First-principles data

| Compound | Space group | Functional | Result |
|---|---|---|---|
| CsAuSnSe₃ | #12 | r2SCAN+rVV10 | unit-cell volume 797.3 Å³; number of atoms in the cell 24; volume per atom 33.22 Å³ |
| SrZn₂InGa | #107 | DFT-r2SCAN | unit-cell volume 220.9 Å³; number of formula units Z 2; volume per atom 22.09 Å³ |
| Pd₂Ga | #2 | PET-OMat-S (machine-learned potential) | unit-cell volume 90.93 Å³; number of formula units Z 2; volume per atom 15.16 Å³ |
| Ta6RhNi | Pm-3 | PET-OMat-S (machine-learned potential) | unit-cell volume 134.7 Å³; number of formula units Z 1; volume per atom 16.84 Å³ |
| MgHf₂Hg₃ | #123 | DFT-r2SCAN | unit-cell volume 122.5 Å³; number of formula units Z 1; volume per atom 20.41 Å³ |
| Ba₂Au₄Ga₃Ge | #115 | DFT-r2SCAN | unit-cell volume (10 atoms) 228.5 Å³ |
| BaSr₃Si₄N₈ | #8 | PET-MAD-S 1.6 (machine-learned potential) | unit-cell volume 452.4 Å³; number of atoms in the cell 32 |
| In2S3 | Fddd | PET-OMat-S (machine-learned potential) | unit-cell volume (Z = 16) 1906 Å³ |
| RbKNaF₃ | #44 | SCAN+rVV10 | unit-cell volume (12 atoms) 218.3 Å³ |
| Co | #225 | SevenNet-l3i5 (machine-learned potential) | unit-cell volume 43.76 Å³; number of atoms in the cell 4 |
| Ir₄Ni₃Ga | #139 | MACE-MPA-0 (machine-learned potential) | unit-cell volume 210.8 Å³; number of formula units Z 2; volume per atom 13.18 Å³ |
| CsSnF₃ | #161 | DFT (LDA) | unit-cell volume (hexagonal axes, Z = 6) 609.4 Å³; volume per atom 20.31 Å³ |
| BeCu2SnSe4 | C2 | PET-OMat-S (machine-learned potential) | unit-cell volume 353.4 Å³; number of atoms in the cell 16 |
| Hf₂VTe₆ | #12 | BEEF-vdW | unit-cell volume (Z = 2) 569.2 Å³ |
| LiSr2Ca2GaAs4 | Cm | PET-OMat-S (machine-learned potential) | unit-cell volume (20 atoms) 530.8 Å³ |
| Ti3MoN4 | P63/mmc | DFT-r2SCAN | unit-cell volume 154.6 Å³; number of formula units Z 2 |
| zinc-blende AlSb | - | AM05 | unit-cell volume 235.1 Å³; number of formula units Z 4 |
| RuAuO₃ | #47 | r2SCAN+rVV10 | unit-cell volume (5 atoms) 58.69 Å³; volume per atom 11.74 Å³ |
| Pt₅SbTe₂ | #139 | r2SCAN+D4 | unit-cell volume 315.4 Å³; number of atoms in the cell 16 |
| Ca₃PCl₃ | #65 | PET-OMat-S (machine-learned potential) | unit-cell volume (Z = 2) 372.7 Å³ |
| Ba₂Zn₂Pb | #15 | DFT-HSE06 | unit-cell volume 647.7 Å³; number of atoms in the cell 20 |
| ScAgTe₂ | #164 | r2SCAN+D3(BJ) | unit-cell volume (4 atoms) 103.7 Å³ |
| NaLiMgTe₂ | #119 | DFT-PBEsol | unit-cell volume 281.4 Å³; number of atoms in the cell 10 |
| Ag₃InP₂O₈ | #12 | DFT-HSE06 | unit-cell volume (Z = 2) 358.6 Å³; volume per atom 12.81 Å³ |
| BaTb₂Mn₂O₇ | #12 | r2SCAN+U | unit-cell volume (48 atoms) 609.1 Å³ |
| post-perovskite MgSiO₃ | - | DFT-PBEsol | unit-cell volume (Z = 4) 163.6 Å³ |
| RbNaZn₂P₂ | #164 | PET-OMat-S (machine-learned potential) | unit-cell volume 142.0 Å³; number of formula units Z 1; volume per atom 23.67 Å³ |
| W3NbRh2 | Fmm2 | DFT-HSE06 | unit-cell volume (Z = 4) 380.4 Å³ |
| α-Rh₂O₃ | - | DFT-r2SCAN | unit-cell volume (hexagonal axes) 317.4 Å³; number of formula units Z 6 |
| LaYO3 | P-3m1 | RPBE | unit-cell volume 156.1 Å³; number of atoms in the cell 10 |
| FeGa₃ | #136 | r2SCANh | unit-cell volume 245.6 Å³; number of atoms in the cell 16 |
| Al3PAs2 | P-3m1 | DFT-PBEsol | unit-cell volume (Z = 1) 104.3 Å³ |